Calculated properties

- CsTmZnTe3 in Cmcm: r²SCAN+D4 cell volume V (24 atoms) 851.8 Å³, volume per atom 35.49 Å³
- HgTiTeO6 in P312, No. 149: r2SCAN meta-GGA cell volume V 114.6 Å³, number of formula units Z 1, volume per atom 12.73 Å³
- Bi2Mg8Te5 in I-4m2: r²SCAN+rVV10 unit cell volume 973.5 Å³, number of atoms in the cell 30
- NbTi3O8 in C2/m, No. 12: MACE-MPA-0 (machine-learned potential) volume of the unit cell (Z = 2) 267.9 Å³, volume per atom 11.16 Å³
- CaAg4 in I4/m, No. 87: r2SCAN meta-GGA volume of the conventional unit cell (Z = 2) 196.3 Å³
- TiNiGe in Pnma: HSE06 hybrid DFT unit cell volume 163.4 Å³, number of atoms in the cell 12
- RhPd in P3m1, No. 156: DFT (PBEsol) unit-cell volume (4 atoms) 56.18 Å³, volume per atom 14.05 Å³
- Na2ZnNiO4 in P4122, No. 91: r2SCAN meta-GGA unit-cell volume 317.8 Å³, number of atoms in the cell 32, volume per atom 9.930 Å³
- FeRh2S4 in Fd-3m, No. 227: optB88-vdW unit cell volume 918.8 Å³, number of formula units Z 8, volume per atom 16.41 Å³
- Ti2Co5Be3 in R-3m, No. 166: r2SCAN meta-GGA conventional cell volume (hexagonal axes, Z = 3) 307.5 Å³
- Ti2AlRuN4 in P-6m2, No. 187: DFT (PBEsol) unit cell volume (8 atoms) 75.14 Å³
- Tl2SbCl5 in C2, No. 5: r²SCAN+rVV10 conventional cell volume (Z = 2) 552.2 Å³
- CuAgIn2S2Se2 in P1: DFT (PBEsol) unit-cell volume 190.8 Å³, number of formula units Z 1
- Ta2O3 in R-3, No. 148: r2SCAN meta-GGA volume of the conventional unit cell (hexagonal axes, Z = 12) 820.5 Å³
- Bi4As3Se in Pm, No. 6: DFT (PBEsol) volume of the conventional unit cell 215.8 Å³, number of formula units Z 1
- NaMg2PCl2 in P-3m1: r²SCAN+rVV10 cell volume 138.6 Å³, number of formula units Z 1